HP-clinoenstatite magnesium metasilicate by r2SCAN meta-GGA => Frohlich coupling (hole) 5.4, Frohlich coupling (electron) 1.9
InY$_3$O$_6$ (R$\bar{3}$) by r2SCAN meta-GGA => Frohlich coupling (hole) 5.6, Frohlich coupling (electron) 1.7